Simulation summary

We ran r²SCAN+rVV10 on CaAs2S4 [P1] (remark: without LO-TO splitting) and found that its highest phonon wavenumber at q = 0 (without LO–TO splitting) is 413 cm-1.

When VCrPt$_2$ [P4/mmm] is calculated with r²SCAN, the intensity reflection coefficient at 450 nm is 62 %, the intensity reflection coefficient at 550 nm is 58 %, the intensity reflection coefficient at 633 nm is 55 % and the intensity reflection coefficient at 650 nm is 54 %.

When the (100) RuSbAs surface [Pmn2$_1$] (RuSbAs termination above RuSbAs) is calculated with r²SCAN, the change in distance of the outermost Ru atoms from the slab midplane on relaxation is -0.16 Å, the change in distance of the outermost Sb atoms from the slab midplane on relaxation is 0.07 Å and the change in distance of the outermost As atoms from the slab midplane on relaxation is -0.14 Å.

When Ag$_2$WSe$_4$ [I-42m] is calculated with rVV10, the wavenumber of the lowest-lying optical phonon at the Brillouin zone centre (negative if imaginary) is 37.87 cm-1.